Calculated properties

Ta9VO25 (tantalum vanadium oxide) (space group I-4, tetragonal); DFT-r2SCAN; unit-cell volume (Z = 2) 947.8 Å³
Mg-Cu-Zn compound Mg3Cu4Zn2 (space group C2/m, monoclinic); DFT-r2SCAN; unit-cell volume 524.5 Å³; number of formula units Z 4
Ti-Nb-In compound Ti3NbIn2 (space group Cmmm, orthorhombic); DFT-r2SCAN; unit-cell volume 441.8 Å³; number of atoms in the cell 24; volume per atom 18.41 Å³
titanium orthosilicate (TiSiO4) (space group I4_1md, tetragonal); DFT-PBEsol; unit-cell volume 217.9 Å³; number of formula units Z 4
Ge3Si (space group P3m1, trigonal); PET-OMat-S (machine-learned potential); unit-cell volume (4 atoms) 91.48 Å³
hafnium zirconate (HfZrO4) (space group I-4m2, tetragonal); DFT-PBE; unit-cell volume 173.0 Å³; number of atoms in the cell 12
L12 TaRh3; DFT-PBEsol; unit-cell volume (4 atoms) 56.89 Å³
PtPd3Ni2Si3 (platinum palladium nickel silicide) (space group Amm2, orthorhombic); PET-OMat-S (machine-learned potential); unit-cell volume (18 atoms) 242.0 Å³; volume per atom 13.45 Å³
Ba-Ag compound BaAg2 (space group P6/mmm, hexagonal); mBEEF; unit-cell volume (Z = 1) 91.68 Å³
Ca-Ru-Rh compound Ca2RuRh3 (space group R-3m, rhombohedral); r2SCAN+rVV10; unit-cell volume (hexagonal axes, Z = 3) 315.9 Å³
Ti2W2C3 (titanium tungsten carbide) (space group Imm2, orthorhombic); DFT-r2SCAN; unit-cell volume 158.7 Å³; number of atoms in the cell 14
ZrNiSi (zirconium nickel silicide) (space group Pnma, orthorhombic); r2SCAN+rVV10; unit-cell volume (Z = 4) 177.0 Å³
CdZnSi2Sb4 (space group I-4, tetragonal); DFT-PBEsol; unit-cell volume 454.2 Å³; number of formula units Z 2
Hf-Cr-Mn compound Hf2Cr3Mn (space group R-3m, rhombohedral); AM05; unit-cell volume (hexagonal axes) 251.9 Å³; number of atoms in the cell 18; volume per atom 14.00 Å³
In2B3As2Sb3 (space group Imm2, orthorhombic); AM05; unit-cell volume (20 atoms) 433.8 Å³
Sc5YO9 (space group P31m); DFT-HSE06; unit-cell volume (Z = 1) 170.6 Å³
Sr-Mg compound Sr3Mg2 (space group P4/mmm, tetragonal); DFT-r2SCAN; unit-cell volume (10 atoms) 410.1 Å³
LaTi3NbN5 (space group Pmmn); DFT-r2SCAN; unit-cell volume (20 atoms) 226.6 Å³
BaScGeF (space group P4/nmm, tetragonal); DFT-PBEsol; unit-cell volume (8 atoms) 196.3 Å³
Ba-Au-Zn-Ga compound Ba2AuZn4Ga3 (space group P-4m2, tetragonal); DFT-r2SCAN; unit-cell volume 221.3 Å³; number of formula units Z 1; volume per atom 22.13 Å³
GaIn2P2As (space group P3m1, trigonal); DFT (LDA); unit-cell volume (6 atoms) 143.5 Å³
YPdBi (space group P63mc); DFT-r2SCAN; unit-cell volume (Z = 2) 143.8 Å³; volume per atom 23.96 Å³
half-Heusler HfNiSi; MACE-MPA-0 (machine-learned potential); unit-cell volume (Z = 4) 191.7 Å³
In7Se2S7 (space group P3m1, trigonal); r2SCAN+rVV10; unit-cell volume 392.0 Å³; number of formula units Z 1